Calculated properties

Compound, Symmetry, Method, min. pitch of two adjacent waveguides operating at 450 nm [nm]
Ra3MoO6, Fm-3m, "MPB, on r2SCAN with the gap of HSE06", 657